First-principles data

DFT-r2SCAN run on Pb2Y2O7 (Fd-3m) finished: cell volume = 1213 Å³, number of formula units Z = 8, volume per atom = 13.78 Å³
DFT-r2SCAN run on ZrCo2Al5 (I4/mmm) finished: cell volume = 229.1 Å³, number of atoms in the cell = 16
SevenNet-l3i5 (machine-learned potential) run on Fe3Co3Mn2 (Fmmm) finished: cell volume = 349.4 Å³, number of atoms in the cell = 32, volume per atom = 10.92 Å³
DFT-r2SCAN run on Ba2Sr5 (C2/c) finished: cell volume = 1657 Å³, number of formula units Z = 4
PET-MAD-S 1.6+D3(BJ) (machine-learned potential) run on LaTeCl (Pnma) finished: cell volume = 337.2 Å³, number of atoms in the cell = 12
DFT-r2SCAN run on Ti2Fe3Sb2 (R3m) finished: cell volume (hexagonal axes) = 309.5 Å³, number of atoms in the cell = 21
rVV10 run on C50H48N6Se2 (P-1) finished: cell volume (Z = 1) = 1041 Å³
DFT-r2SCAN run on PbCdF6 (R-3) finished: cell volume (hexagonal axes, 24 atoms) = 374.9 Å³, volume per atom = 15.62 Å³
AM05 run on NaN3 (R-3m) finished: cell volume (hexagonal axes, 12 atoms) = 184.8 Å³
DFT-r2SCAN run on BaMnCu2Ge (P4/nmm) finished: cell volume = 202.9 Å³, number of formula units Z = 2
HSEsol run on Sc7In8VSe16 (C2/m) finished: cell volume = 1546 Å³, number of formula units Z = 2
vdW-DF3-opt1 run on CaLaGaPb (Amm2) finished: cell volume (8 atoms) = 233.1 Å³, volume per atom = 29.13 Å³
BEEF-vdW run on ScAgCuIn (F-43m) finished: cell volume = 297.4 Å³, number of formula units Z = 4, volume per atom = 18.59 Å³
r2SCAN+rVV10 run on UMn6Sn6 (P6/mmm) finished: cell volume = 252.2 Å³, number of formula units Z = 1
DFT (LDA) run on alpha-Ti (P63/mmc) finished: cell volume (2 atoms) = 32.10 Å³, volume per atom = 16.05 Å³
BEEF-vdW run on K3NaSn3Se8 (P4/nbm) finished: cell volume = 992.1 Å³, number of formula units Z = 2
vdW-DF2 run on Y4Ga2N (I4/mmm) finished: cell volume (Z = 2) = 344.7 Å³
DFT-r2SCAN run on BiInSe2 (R-3m) finished: cell volume (hexagonal axes, Z = 3) = 344.9 Å³
DFT-r2SCAN run on Y3Ga2 (I4/mcm) finished: cell volume = 2018 Å³, number of atoms in the cell = 80, volume per atom = 25.23 Å³
r2SCAN+rVV10 run on Cu2GeSe2S (Imm2) finished: cell volume = 242.0 Å³, number of atoms in the cell = 12
DFT (LDA) run on Na2HgPb (F-43m) finished: cell volume (Z = 4) = 372.5 Å³, volume per atom = 23.28 Å³
MACE-MPA-0 (machine-learned potential) run on HfMoZr4N6 (Pm) finished: cell volume (12 atoms) = 142.5 Å³, volume per atom = 11.88 Å³
DFT-r2SCAN run on KSnP (P3m1) finished: cell volume (Z = 1) = 89.40 Å³
PET-OMat-S (machine-learned potential) run on Ba2CuAl (R3m) finished: cell volume (hexagonal axes) = 485.9 Å³, number of atoms in the cell = 12
DFT-r2SCAN run on La2Pt2O7 (Fd-3m) finished: cell volume = 1171 Å³, number of atoms in the cell = 88
revPBE+D3 run on tetragonal RbH2PO4 finished: cell volume (Z = 4) = 423.0 Å³
SevenNet-0+D3(BJ) (machine-learned potential) run on GaSb-I finished: cell volume = 230.1 Å³, number of formula units Z = 4
r2SCAN+rVV10 run on ZrTe2 (R-3m) finished: cell volume (hexagonal axes, Z = 3) = 290.2 Å³, volume per atom = 32.25 Å³
DFT-r2SCAN run on Ca5MnO6 (C2/m) finished: cell volume = 317.8 Å³, number of atoms in the cell = 24
DFT-r2SCAN run on MgHg2Be2Te5 (R3m) finished: cell volume (hexagonal axes, Z = 6) = 1793 Å³
B3LYP run on Cu4O3 (I41/amd) finished: cell volume (28 atoms) = 348.0 Å³
DFT-r2SCAN run on Y4GaGe3 (Pmm2) finished: cell volume = 183.8 Å³, number of formula units Z = 1